DFT results

| crystal | space group | theory | DOS at E_F [per eV per atom] |
|---|---|---|---|
| Cu4Zn3Ga | P4/mmm | r2SCAN meta-GGA | 0.22 |
| orthorhombic AlLaZn | Ima2 | r2SCAN meta-GGA | 0.29 |
| TlAgHgCl5 | C2/c | r2SCAN+rVV10 | 0.11 |
| tetragonal NbNi₆Te₂ | I4mm | r2SCAN meta-GGA | 0.56 |
| tetragonal Ga₃Ru₄Ta | I4/mmm | r2SCAN meta-GGA | 0.46 |
| tetragonal Ag₃MnZn₁₂ | P4/mmm | r2SCAN meta-GGA | 0.27 |
| CaAgSn3 | Cmmm | r2SCAN meta-GGA | 0.30 |
| tetragonal TlZr | P4/mmm | r2SCAN meta-GGA | 0.58 |
| HfTiSbP | P-3m1 | r2SCAN meta-GGA | 0.29 |
| ScTiFeCo | F-43m | r2SCAN meta-GGA | 0.27 |
| tetragonal AgAs₄Ir₃La₂ | P4̄m2 | r2SCAN meta-GGA | 0.46 |
| hexagonal BeGeZr | P6₃/mmc | r2SCAN meta-GGA | 0.11 |
| tetragonal Mg₂Pd₅Sc | I4/mmm | r2SCAN meta-GGA | 0.32 |
| cubic FeMnNpU | F4̄3m | r2SCAN meta-GGA | 1.08 |
| orthorhombic AuCoNb | Cmcm | r2SCAN meta-GGA | 0.53 |
| trigonal Co₂Ga₂LaY | P3̄m1 | r2SCAN meta-GGA | 0.87 |
| monoclinic Ge₂Mg₂Ru | C2/m | r2SCAN meta-GGA | 0.41 |
| Zr3Co5B2 | P4/mbm | r2SCAN meta-GGA | 0.45 |
| ε1-Cu3Ge | Pmmn | r2SCAN meta-GGA | 0.26 |
| orthorhombic Ru₂Sc₇Te₂ | Imm2 | r2SCAN meta-GGA | 0.54 |
| orthorhombic CeH₃Ir | Cmcm | r2SCAN meta-GGA | 0.21 |
| monoclinic Au₃Mg₂Pd₂ | C2/m | r2SCAN meta-GGA | 0.30 |
| Rh2TaGa | I4/mmm | r2SCAN meta-GGA | 0.28 |
| Ba2Au17 | R-3m | r2SCAN meta-GGA | 0.18 |
| Ba6PSe2Cl3 | C2/m | r2SCAN+rVV10 | 0.34 |
| rhombohedral Ba₂InMg₃ | R3̄m | r2SCAN meta-GGA | 0.80 |
| orthorhombic As₂BaCu₄ | Cmmm | r2SCAN meta-GGA | 0.40 |
| Ti6VGa5 | P2/m | r2SCAN meta-GGA | 0.52 |
| orthorhombic PtTa₄W₃ | Pmmm | r2SCAN meta-GGA | 0.56 |
| hexagonal CaGe₂ | P6₃mc | r2SCAN meta-GGA | 0.093 |
| tetragonal CaGa₃Ir | I4mm | r2SCAN meta-GGA | 0.46 |
| rhombohedral Ga₂Li₃ | R3̄m | r2SCAN meta-GGA | 0.18 |